Sr4AsP11 (P1) by TM → volume 23 Å³ per atom
BaPdZnSn2 (I-4m2) by r²SCAN → volume 25 Å³ per atom
Zn₁₆Y₂Si (R3m) by r²SCAN → volume 15 Å³ per atom
ZnCuTi (P4mm) by r2SCAN+rVV10 → volume 14 Å³ per atom
Cu₂SrO₂ (I4₁/amd) by PET-OMat-S (machine-learned potential) → volume 15 Å³ per atom
NiZr₃ (P4/mmm) by OFR2 → volume 19 Å³ per atom
ZnCuO₂ (P3m1), uniaxial [11̄00] strain of -1% by vdW-DF-cx → volume 12 Å³ per atom
Bi₄Sn₂In₅ (P2/m) by r2SCAN+rVV10 → volume 30 Å³ per atom